crystal, space group, theory, result
tetragonal La2Ni3Ga4Al intermetallic, P-4m2, r2SCAN, interband ε2 (0.5 eV) 68; interband ε2 (0.75 eV) 44; interband ε2 (1 eV) 32; interband ε2 (1.25 eV) 23; interband ε2 (1.5 eV) 22; interband ε2 (2 eV) 15
Sc4AsTe2S, P2/m, r2SCAN, interband ε2 (3 eV) 6.7; interband ε2 (5 eV) 8.1
orthorhombic ordered TiGa1.5Al0.5, Cmmm, r2SCAN, interband ε2 (0.5 eV) 50; interband ε2 (0.75 eV) 42; interband ε2 (1 eV) 33; interband ε2 (1.25 eV) 26; interband ε2 (1.5 eV) 22; interband ε2 (2 eV) 22
tetragonal V4Cr3Pt intermetallic, P4/mmm, r2SCAN, interband ε2 (0.5 eV) 69; interband ε2 (0.75 eV) 44; interband ε2 (1 eV) 38; interband ε2 (1.25 eV) 32; interband ε2 (1.5 eV) 31; interband ε2 (2 eV) 27
tetragonal RuIr2Zn intermetallic, P4/mmm, r2SCAN, interband ε2 (0.5 eV) 89; interband ε2 (0.75 eV) 71; interband ε2 (1 eV) 76; interband ε2 (1.25 eV) 64; interband ε2 (1.5 eV) 41; interband ε2 (2 eV) 28
orthorhombic Sc2CoSn6 intermetallic, Cmmm, r2SCAN, interband ε2 (3 eV) 20; interband ε2 (5 eV) 9.8
orthorhombic CaMg2In intermetallic, Pmmn, r2SCAN, interband ε2 (0.5 eV) 33; interband ε2 (0.75 eV) 45; interband ε2 (1 eV) 43; interband ε2 (1.25 eV) 35; interband ε2 (1.5 eV) 30; interband ε2 (2 eV) 24
Ti2CrNiIr2Al2, P-4m2, r2SCAN, interband ε2 (0.5 eV) 33; interband ε2 (0.75 eV) 28; interband ε2 (1 eV) 17; interband ε2 (1.25 eV) 16; interband ε2 (1.5 eV) 18; interband ε2 (2 eV) 23
tetragonal YTiGa intermetallic, P4/nmm, r2SCAN, interband ε2 (0.5 eV) 32; interband ε2 (0.75 eV) 23; interband ε2 (1 eV) 24; interband ε2 (1.25 eV) 20; interband ε2 (1.5 eV) 21; interband ε2 (2 eV) 19
Pd8Si2S, C2/m, r2SCAN, interband ε2 (3 eV) 11; interband ε2 (5 eV) 5.9
SrAgGa, Pnma, r2SCAN, interband ε2 (3 eV) 6.5; interband ε2 (5 eV) 4.0
orthorhombic LaMo2B6 (lanthanum molybdenum boride), Immm, r2SCAN, interband ε2 (0.5 eV) 51; interband ε2 (0.75 eV) 47; interband ε2 (1 eV) 41; interband ε2 (1.25 eV) 34; interband ε2 (1.5 eV) 26; interband ε2 (2 eV) 15
rhombohedral Mg3RhZn8 intermetallic, R3m, r2SCAN, interband ε2 (0.5 eV) 49; interband ε2 (0.75 eV) 47; interband ε2 (1 eV) 50; interband ε2 (1.25 eV) 40; interband ε2 (1.5 eV) 42; interband ε2 (2 eV) 38
BaAuSe3, P21/m, r2SCAN+rVV10, interband ε2 (3 eV) 3.9; interband ε2 (5 eV) 5.4
monoclinic Mg2ZnGa intermetallic, P21/m, r2SCAN, interband ε2 (0.5 eV) 42; interband ε2 (0.75 eV) 26; interband ε2 (1 eV) 16; interband ε2 (1.25 eV) 16; interband ε2 (1.5 eV) 25; interband ε2 (2 eV) 43
Zn6Ga5Al, C2/m, r2SCAN, interband ε2 (0.5 eV) 72; interband ε2 (0.75 eV) 36; interband ε2 (1 eV) 29; interband ε2 (1.25 eV) 29; interband ε2 (1.5 eV) 30; interband ε2 (2 eV) 34
tetragonal Mg2Rh2Si (magnesium rhodium silicide), P4/mbm, r2SCAN, interband ε2 (3 eV) 15; interband ε2 (5 eV) 7.8
tetragonal CuIn4 intermetallic, P4/mmm, r2SCAN, interband ε2 (0.5 eV) 98; interband ε2 (0.75 eV) 59; interband ε2 (1 eV) 46; interband ε2 (1.25 eV) 38; interband ε2 (1.5 eV) 40; interband ε2 (2 eV) 20
Sc2HfNi4Si4, Immm, r2SCAN, interband ε2 (3 eV) 14; interband ε2 (5 eV) 10
Ti2ZnN, P63/mmc, r2SCAN, interband ε2 (3 eV) 14; interband ε2 (5 eV) 11
ScMgIn6, P4/mmm, r2SCAN, interband ε2 (0.5 eV) 145; interband ε2 (0.75 eV) 81; interband ε2 (1 eV) 64; interband ε2 (1.25 eV) 48; interband ε2 (1.5 eV) 38; interband ε2 (2 eV) 23
tetragonal YCoBN, P4/nmm, r2SCAN, interband ε2 (3 eV) 9.8; interband ε2 (5 eV) 5.2
tetragonal NbIr2Pt intermetallic, P4/mmm, r2SCAN, interband ε2 (0.5 eV) 21; interband ε2 (0.75 eV) 28; interband ε2 (1 eV) 38; interband ε2 (1.25 eV) 31; interband ε2 (1.5 eV) 30; interband ε2 (2 eV) 42
Zr6In5Ga, Immm, r2SCAN, interband ε2 (0.5 eV) 35; interband ε2 (0.75 eV) 24; interband ε2 (1 eV) 18; interband ε2 (1.25 eV) 22; interband ε2 (1.5 eV) 21; interband ε2 (2 eV) 17